Y2NiFeO6 [P21/c, No. 14] | r2SCAN+U | yttrium 4d density of states at the Fermi energy per eV per yttrium atom: 0.013 | nickel 3d density of states at the Fermi energy per eV per nickel atom: 0.18 | iron 3d density of states at the Fermi energy per eV per iron atom: 0.15 | oxygen 2p density of states at the Fermi energy per eV per oxygen atom: 0.14
cubic BAs(111)B/TiO2(110) [P42/mnm] stack | r2SCAN+rVV10 | interfacial work of separation: 1.14 J/m² | smallest cross-interface atomic separation: 1.46 angstrom | interface dipole potential: 0.255 eV
rhombohedral BaTiO3 [R3m, No. 160] | RS-DDH | computed max. energy gap near E_F: 4.408 eV | computed electronic gap between occupied and empty levels: 4.408 eV [experimental value: BaTiO3 (perovskite): band gap 3.2 eV (approximate, undoped)]
BaN2 [I4/mmm] | DFT-r2SCAN | maximum magnetic moment on an individual atom: 0.24 Bohr magnetons | magnetization: 0.00 T | Fermi-level spin polarization magnitude: 0.00 % | energy advantage of parallel spin alignment over the best alternative arrangement: -57.9 meV per magnetic atom
Cs2LaPu3O12 [C2/m, No. 12] | DFT-HSE06 | computed minimum direct energy gap: 2.51 eV
C14H13N3O7 [P-1, No. 2] | r2SCAN+rVV10 | electron band mass: 22.00 m_e
Fe5Pt4 [I4/mmm, No. 139], AFM stacking of FM (001) layers | TM | electronic DOS in a window of about ±0.4 eV centered on the Fermi energy: 0.972 states/eV per atom | largest local spin magnetic moment μ_spin: 2.611 Bohr magnetons
Zn(N3)2 [P21/c, No. 14], C atom occupying a N lattice site, crystallographic site 4e, x/a = 0.41, y/b = 0.57, z/c = 0.82 | DFT-HSE06 | (0/-) charge transition level above the VBM: 1.54 eV | (0/-) charge transition level below the CBM: 3.37 eV